Compound & Symmetry & Functional & Remark & Result \\
\hline
hexagonal NaHg2O2Br & P6_222 & DFT-r2SCAN & - & cell volume 369.4 Å³; number of atoms in the cell 18 \\
ScAgAl & P-62c & DFT-r2SCAN & - & cell volume V (18 atoms) 335.3 Å³ \\
tetragonal Mg4ZnSeTe4 & I-4m2 & PET-OMAD-S (machine-learned potential) & - & cell volume 614.2 Å³; number of formula units Z 2 \\
tetragonal LaAu4Al4 & P4_2/nmc & DFT-r2SCAN & - & volume of the unit cell (18 atoms) 348.7 Å³ \\
monoclinic MgZn2O3 & Cc & DFT-r2SCAN & - & volume of the unit cell (Z = 4) 283.4 Å³ \\
cubic Ni6OsZn & Fm-3m & DFT-r2SCAN & - & unit-cell volume (32 atoms) 358.7 Å³ \\
tetragonal CoNiGa2 & P4/mmm & DFT-r2SCAN & - & volume of the conventional unit cell (Z = 1) 47.32 Å³ \\
wurtzite CdSe & P6_3mc & DFT-r2SCAN & - & cell volume V (Z = 2) 115.5 Å³ \\
orthorhombic Ta3W & Cmcm & DFT-r2SCAN & - & volume of the unit cell (Z = 4) 278.4 Å³ \\
CaAu2BeGa & P4/nmm & DFT-r2SCAN & - & unit cell volume (10 atoms) 187.5 Å³ \\
tetragonal TaW4 & I4/m & EAM (force field) & - & unit cell volume (10 atoms) 162.0 Å³ \\
C22H36CuN6O12 & P-1 & r2SCAN+rVV10 & - & volume of the conventional unit cell (Z = 1) 634.5 Å³; volume per atom 8.240 Å³ \\
orthorhombic ordered Mg0.6Zn0.4 & Immm & DFT-PBEsol & - & cell volume V (10 atoms) 189.3 Å³ \\
triclinic MnFe2IrO6 & P-1 & r2SCAN+U & - & volume of the conventional unit cell (Z = 2) 219.6 Å³ \\
trigonal Pb6S5Se & P-3m1 & MACE-MPA-0 (machine-learned potential) & - & volume of the unit cell 332.9 Å³; number of atoms in the cell 12 \\
tetragonal K2TeCl4 & I4/mmm & DFT (LDA) & - & unit cell volume 390.4 Å³; number of formula units Z 2 \\
tetragonal Fe4PtMn4 & I4/mmm & DFT-r2SCAN & - & unit cell volume (18 atoms) 251.4 Å³; volume per atom 13.97 Å³ \\
orthorhombic MgGeN2 & Pna21 & DFT-PBEsol & - & unit cell volume 188.7 Å³; number of formula units Z 4; volume per atom 11.79 Å³ \\
hexagonal ScNi3Ga2 & P6/mmm & DFT-r2SCAN & - & volume of the conventional unit cell (6 atoms) 82.86 Å³ \\
MgSnO2 & P3m1 & DFT-PBEsol & - & unit-cell volume 125.6 Å³; number of atoms in the cell 8 \\
tetragonal Sr2SnTiO6 & I4/m & DFT-PBE & - & volume of the unit cell (20 atoms) 258.9 Å³; volume per atom 12.95 Å³ \\
antifluorite Ir2P & - & DFT-PBEsol & - & unit-cell volume (12 atoms) 169.5 Å³; volume per atom 14.12 Å³ \\
V5Mn6Si & Cmmm & DFT-r2SCAN & doubtful & cell volume V 317.5 Å³; number of atoms in the cell 24; volume per atom 13.23 Å³ \\
Y3Sc3FeP2 & Amm2 & PET-OMat-S (machine-learned potential) & - & cell volume 379.7 Å³; number of atoms in the cell 18 \\